Calculated properties

| Crystal | Space group | Theory | Result |
|---|---|---|---|
| Ag1 Br6 Cs2 Pb1 | I4/m | DFT (r2SCAN) | unit cell volume 715.9 Å³; number of atoms in the cell 20 |
| Ba1 S3 Si1 | P21/c | r2SCAN+rVV10 | unit cell volume (Z = 8) 1028 Å³ |
| K2FeAlO4 | Pc | DFT (PBE) | unit cell volume (Z = 2) 254.9 Å³; volume per atom 15.93 Å³ |
| C2 N4 Ti1 | Pbcn | r2SCAN+D4 | unit cell volume (Z = 4) 379.7 Å³ |
| Ca1 Ge1 Li2 S2 Se2 | Fmm2 | r2SCAN+SOC | volume of the unit cell (Z = 4) 682.8 Å³; volume per atom 21.34 Å³ |
| As1 In1 Se3 | R-3 | r2SCAN+rVV10 | volume of the conventional unit cell (hexagonal axes) 782.7 Å³; number of atoms in the cell 30 |
| InGaF4 | C2/m | DFT (r2SCAN) | unit cell volume 348.2 Å³; number of formula units Z 4 |
| C4H5AgN4O3 | P21 | r2SCAN+rVV10 | unit-cell volume 673.9 Å³; number of formula units Z 4 |